First-principles data

Crystal & Space group & Method & Result \\
\hline
tetragonal CaPbTe$_{2}$ & P4/mmm & r2SCAN+rVV10 & unit cell volume (Z = 1) 133.0 Å³; volume per atom 33.24 Å³ \\
hexagonal Hg$_{3}$S$_{2}$Se & P6$_{3}$mc & GGA-PBEsol & unit cell volume 319.2 Å³; number of formula units Z 2 \\